1. 1T-Lu2CCl2: r2SCAN+D4 with independent particles and r2SCAN+D4's gap electronic contribution to the relative permittivity at the independent-particle level 7.13, polarization-dependent absorption edge shift 0.39 eV
2. CaSO4 in Fmm2, gap: HSE06, wavelength: 589, thickness: 500: r2SCAN with independent particles and HSE06's gap electronic contribution to the relative permittivity at the independent-particle level 2.64 [experiment: CaSO4 (anhydrite, Cmcm): electronic permittivity = 2.5 (polycrystal, optical frequencies)]
3. monoclinic IrAsP in P21/c, no. 14, gap: HSE06, wavelength: 589, thickness: 500: r2SCAN with independent particles and HSE06's gap electronic contribution to the relative permittivity at the independent-particle level 15.12
4. monoclinic ordered Rb0.5Na0.5Br3 in P2/m, no. 10: r2SCAN with independent particles and HSE06's gap electronic contribution to the relative permittivity at the independent-particle level 4.04, reciprocal dispersive power 8.2, polarization-dependent absorption edge shift 0.29 eV, theoretical maximum solar cell efficiency for a film 500 nm thick 2.5 %, linear absorption coefficient at a wavelength of 589 nm 0.00 per μm
5. K4BeP2 in R-3m: an independent-particle absorption spectrum (r2SCAN+rVV10, shifted to HSE06's gap) electronic contribution to the relative permittivity at the independent-particle level 4.49, polarization-dependent absorption edge shift 0.11 eV, calculated optical absorption edge minus bandgap 0.73 eV
6. ThSeS in Pnma, gap: HSE06, wavelength: 589, thickness: 500: r2SCAN with independent particles and HSE06's gap electronic contribution to the relative permittivity at the independent-particle level 8.83
7. monoclinic Hg3SnF6 in P21/c, no. 14: r2SCAN with independent particles and HSE06's gap electronic contribution to the relative permittivity at the independent-particle level 3.70, reciprocal dispersive power 8.0, polarization-dependent absorption edge shift 0.07 eV, linear absorption coefficient at a wavelength of 589 nm 0.00 per μm
8. hexagonal SrNiO3: r2SCAN with independent particles and r2SCAN's gap electronic contribution to the relative permittivity at the independent-particle level 7.07, polarization-dependent absorption edge shift 0.11 eV
9. orthorhombic InS in Pnnm: r2SCAN with independent particles and rev-vdW-DF2's gap electronic contribution to the relative permittivity at the independent-particle level 10.16, polarization-dependent absorption edge shift 0.42 eV
10. hexagonal SrGaAsO in P63mc, no. 186: r2SCAN with independent particles and r2SCAN's gap electronic contribution to the relative permittivity at the independent-particle level 7.25, polarization-dependent absorption edge shift 1.39 eV
11. cubic Cs2InAsCl6 in Fm-3m, no. 225, gap: HSE06, wavelength: 589, thickness: 500: r2SCAN+rVV10 with independent particles and HSE06's gap electronic contribution to the relative permittivity at the independent-particle level 8.01
12. Sn2O3 in P21/c: r2SCAN with independent particles and HSE06's gap electronic contribution to the relative permittivity at the independent-particle level 4.82, polarization-dependent absorption edge shift 0.37 eV, theoretical maximum solar cell efficiency for a film 500 nm thick 6.7 %, linear absorption coefficient at a wavelength of 589 nm 0.00 per μm
13. monoclinic AlWO4 in C2/m, no. 12: an independent-particle absorption spectrum (r2SCAN+D4, shifted to HSE06's gap) electronic contribution to the relative permittivity at the independent-particle level 5.36, linear absorption coefficient at a wavelength of 350 nm 1.05 per μm, calculated optical absorption edge minus bandgap 0.09 eV
14. monoclinic ordered SnTe0.5Se1.5 in C2/m, no. 12: r2SCAN+rVV10 with independent particles and r2SCAN+rVV10's gap electronic contribution to the relative permittivity at the independent-particle level 12.58, polarization-dependent absorption edge shift 0.25 eV
15. WOBr4 in I4: r2SCAN+rVV10 with independent particles and HSE06's gap electronic contribution to the relative permittivity at the independent-particle level 7.03, polarization-dependent absorption edge shift 0.39 eV, theoretical maximum solar cell efficiency for a film 500 nm thick 26.8 %, linear absorption coefficient at a wavelength of 589 nm 17.24 per μm
16. rhombohedral K2Pd3Te4 in R-3m, no. 166, gap: HSE06, wavelength: 589, thickness: 500: r2SCAN+rVV10 with independent particles and HSE06's gap electronic contribution to the relative permittivity at the independent-particle level 9.32
17. rhombohedral RbSnBr3 in R3c, no. 161: r2SCAN+rVV10 with independent particles and HSE06's gap electronic contribution to the relative permittivity at the independent-particle level 4.34, polarization-dependent absorption edge shift 0.05 eV, linear absorption coefficient at a wavelength of 589 nm 0.00 per μm
18. orthorhombic Rb2Hg3S4 in Ibam, no. 72: r2SCAN+rVV10 with independent particles and HSE06's gap electronic contribution to the relative permittivity at the independent-particle level 5.24, reciprocal dispersive power 11.6, polarization-dependent absorption edge shift 0.26 eV, theoretical maximum solar cell efficiency for a film 500 nm thick 4.9 %, linear absorption coefficient at a wavelength of 589 nm 0.00 per μm
19. cubic Na3NbS4 in I-43m, no. 217: r2SCAN with independent particles and HSE06's gap electronic contribution to the relative permittivity at the independent-particle level 5.26, polarization-dependent absorption edge shift 0.00 eV, theoretical maximum solar cell efficiency for a film 500 nm thick 8.6 %, linear absorption coefficient at a wavelength of 589 nm 0.00 per μm
20. monoclinic K2Na3Au5H15 in C2/m, no. 12: an independent-particle absorption spectrum (r2SCAN, shifted to HSE06's gap) electronic contribution to the relative permittivity at the independent-particle level 9.93, static birefringence Δn (IPA) 1.014, n(0) (IPA) 3.15, polarization-dependent absorption edge shift 0.86 eV, calculated optical absorption edge minus bandgap 0.07 eV
21. Y2Se3 in Pnma: an independent-particle absorption spectrum (r2SCAN+rVV10, shifted to HSE06's gap) electronic contribution to the relative permittivity at the independent-particle level 8.15, static birefringence Δn (IPA) 0.087, n(0) (IPA) 2.85, polarization-dependent absorption edge shift 0.04 eV, calculated optical absorption edge minus bandgap 0.68 eV
22. monoclinic NbBrCl3 in C2/m, no. 12: r2SCAN+rVV10 with independent particles and HSE06's gap electronic contribution to the relative permittivity at the independent-particle level 5.18, theoretical maximum solar cell efficiency for a film 500 nm thick 11.1 %, linear absorption coefficient at a wavelength of 589 nm 0.74 per μm
23. TiNbSbO6 in Cc: r2SCAN with independent particles and HSE06's gap electronic contribution to the relative permittivity at the independent-particle level 5.45, reciprocal dispersive power 17.4, polarization-dependent absorption edge shift 0.24 eV, linear absorption coefficient at a wavelength of 589 nm 0.00 per μm
24. tetragonal PbF4 in I41/amd, no. 141, gap: HSE06, wavelength: 589, thickness: 500: r2SCAN+rVV10 with independent particles and HSE06's gap electronic contribution to the relative permittivity at the independent-particle level 3.00
25. Sn2TeSe in Pmn21: r2SCAN with independent particles and G0W0's gap electronic contribution to the relative permittivity at the independent-particle level 16.47, polarization-dependent absorption edge shift 0.24 eV, theoretical maximum solar cell efficiency for a film 500 nm thick 18.8 %
26. LaTeI in P21/c, gap: HSE06, wavelength: 589, thickness: 500: r2SCAN+D4 with independent particles and HSE06's gap electronic contribution to the relative permittivity at the independent-particle level 6.38
27. skutterudite Rh2Ge3S3: an independent-particle absorption spectrum (r2SCAN, shifted to HSE06's gap) electronic contribution to the relative permittivity at the independent-particle level 12.72, static birefringence Δn (IPA) 0.028, n(0) (IPA) 3.57, polarization-dependent absorption edge shift 0.09 eV, calculated optical absorption edge minus bandgap 0.29 eV
28. Lu2MgSe4 in Fd-3m, gap: HSE06, wavelength: 589, thickness: 500: r2SCAN+rVV10 with independent particles and HSE06's gap electronic contribution to the relative permittivity at the independent-particle level 5.82
29. rhombohedral LuGaF6 in R-3, no. 148, gap: HSE06, wavelength: 589, thickness: 500: r2SCAN with independent particles and HSE06's gap electronic contribution to the relative permittivity at the independent-particle level 2.02
30. tetragonal Ba2OTe in P4/nmm, no. 129: r2SCAN with independent particles and HSE06's gap electronic contribution to the relative permittivity at the independent-particle level 4.81, polarization-dependent absorption edge shift 0.84 eV, theoretical maximum solar cell efficiency for a film 500 nm thick 5.6 %, linear absorption coefficient at a wavelength of 589 nm 0.00 per μm
31. monoclinic RbKP2O6 in C2, no. 5, gap: HSE06, wavelength: 589, thickness: 500: r2SCAN with independent particles and HSE06's gap electronic contribution to the relative permittivity at the independent-particle level 2.29
32. trigonal LiCuIn2O4 in P-3m1, no. 164: an independent-particle absorption spectrum (r2SCAN, shifted to HSE06's gap) electronic contribution to the relative permittivity at the independent-particle level 3.95, static birefringence Δn (IPA) 0.120, n(0) (IPA) 1.99, polarization-dependent absorption edge shift 0.97 eV, calculated optical absorption edge minus bandgap 2.31 eV